First-principles data

We ran DFT-HSE06 on barium calcium oxide (BaCa$_2$O$_3$) (Immm, no. 71) and found that its density is 4.351 g/cm³, its mean distance to the nearest neighbour is 2.382 Å, its lattice constant a is 3.646 Å, its lattice constant b is 4.653 Å, its lattice constant c is 11.95 Å and its mean distance from the Ca site to its 5 nearest neighbours is 2.305 Å.

We ran DFT-r2SCAN on zinc-blende magnesium monosulfide and found that its density is 2.07 g/cm³, its energy above competing phases is 29 meV/atom and its cohesive energy is 3.97 eV/atom. In experiments on MgS (Fm-3m), the density is 2.68 g/cm³ (pycnometry) and the cohesive energy is 185 kcal/mol (298 K).

When NbNF$_2$ (P2$_1$/c, no. 14) is calculated with r²SCAN+rVV10, the density is 4.65 g/cm³, the energy above competing phases is 10 meV/atom and the cohesive energy is 5.80 eV/atom.

When Ca3Ag2Cu (Cmmm) is calculated with DFT-r2SCAN, the density is 4.600 g/cm³, the mean distance to the nearest neighbour is 3.114 Å, the lattice constant a is 5.158 Å, the lattice constant b is 15.43 Å, the lattice constant c is 3.623 Å and the mean distance from the Cu site to its 8 nearest neighbours is 3.113 Å.

When Pt5Cu4 (I4/mmm) is calculated with DFT-r2SCAN, the density is 16.44 g/cm³, the energy above competing phases is 56 meV/atom, the cohesive energy is 5.01 eV/atom and the states at Fermi level is 0.55 per eV per atom.

When Ag3SmSe3 (#148) is calculated with DFT-r2SCAN, the density is 6.96 g/cm³ and the energy above competing phases is 13 meV/atom.

When CaPd4Bi (F-43m) is calculated with DFT-r2SCAN, the density is 10 g/cm³.

We ran a learned potential on amorphous SiO2-La2O3-Y2O3 (24.5 mol% La2O3 and 11.6 mol% Y2O3, balance SiO2) and found that its density is 4.467 g/cm³, its number density is 69.338 atoms/nm³ and its mean coordination of the cations is 5.670.

We ran r²SCAN+U on silver chromium fluoride (Ag$_3$CrF$_8$) (C222, no. 21) and found that its density is 4.49 g/cm³.

When YNiO3 (Pnma) is calculated with r²SCAN+U, the density is 6.12 g/cm³.

When Ho$_3$Cu$_4$Sn$_4$ intermetallic (Immm, no. 71) is calculated with DFT-r2SCAN, the density is 9.13 g/cm³.

We ran r²SCAN+rVV10 on amorphous Si56B34Mg10 oxide (remark: a learned potential made the glass) and found that its density is 2.142 g/cm³, its Young's modulus is 48.293 GPa, its mean coordination of the cations is 3.710, its mean bond length is 1.600 Å and its formation energy is -2.810 eV/atom.

We ran DFT-r2SCAN on Ti$_{12}$CuZn$_3$ intermetallic (P4/mmm, no. 123) and found that its density is 5.41 g/cm³.

When amorphous Fe68Co19B13 is calculated with DFT-r2SCAN (remark: a learned potential made the glass), the density is 7.668 g/cm³, the mean coordination is 12.38, the mean bond length is 2.506 Å and the formation energy is 0.043 eV/atom.

When amorphous Si77Y23 oxynitride with 37% N is calculated with a learned potential, the density is 3.283 g/cm³, the number density is 77.202 atoms/nm³ and the mean coordination of the cations is 4.551.

When CoPd6Te (Fm-3m) is calculated with DFT-r2SCAN, the density is 11.08 g/cm³, the energy above competing phases is 91 meV/atom, the cohesive energy is 4.02 eV/atom and the states at Fermi level is 0.59 per eV per atom.

When a-Si$_{0.75}$Zr$_{0.17}$B$_{0.08}$O$_{1.96}$ is calculated with r²SCAN+rVV10 (remark: a learned potential made the glass; the cells have voids), the density is 2.64 g/cm³.

We ran r²SCAN+rVV10 on Y$_2$Ir$_2$Sn intermetallic (Immm, no. 71) and found that its density is 10.64 g/cm³, its energy above competing phases is 22 meV/atom, its cohesive energy is 6.35 eV/atom and its states at Fermi level is 0.58 per eV per atom.

We ran DFT-r2SCAN on niobium indium silicide (Nb$_3$In$_6$Si) (P4bm, no. 100) and found that its density is 7.38 g/cm³, its energy above competing phases is 160 meV/atom, its cohesive energy is 3.94 eV/atom and its states at Fermi level is 0.54 per eV per atom.

When Y$_{16}$Hf$_8$N$_{23}$F (Immm, no. 71) (no spin) is calculated with DFT-r2SCAN, the density is 8.21 g/cm³, the cohesive energy is 6.72 eV/atom and the states at Fermi level is 0.209 per eV per atom.

When iron carbide (Fe$_6$C) (P$\bar{3}$m1, no. 164) is calculated with DFT-r2SCAN, the density is 7.45 g/cm³, the energy above competing phases is 164 meV/atom, the cohesive energy is 4.92 eV/atom and the states at Fermi level is 0.71 per eV per atom.

We ran DFT-r2SCAN on Cu$_3$AsS$_4$ (P$\bar{4}$3m, no. 215) (+1.6% biaxial strain in the (001) plane) and found that its density is 4.445 g/cm³, its mean distance to the nearest neighbour is 2.282 Å, its shortest distance from S to its first shell of neighbours is 2.277 Å, its longest distance from S to its first shell of neighbours is 2.308 Å and its strain normal to the (001) plane is -2.008 %. In experiments on unstrained Cu3AsS4 (enargite, Pmn21), the density is 4.4 g/cm³ (specific gravity).

We ran r²SCAN+rVV10 on lithium cadmium aluminum sulfide (LiCd$_2$AlS$_4$) (P2$_1$, no. 4) and found that its density is 3.63 g/cm³ and its cohesive energy is 3.61 eV/atom.

We ran r²SCAN+rVV10 on amorphous Ti87Nb13 oxide (remark: a learned potential made the glass) and found that its density is 4.079 g/cm³, its Young's modulus is 122 GPa, its mean coordination of the cations is 5.68, its mean bond length is 1.949 Å and its formation energy is -3.23 eV/atom.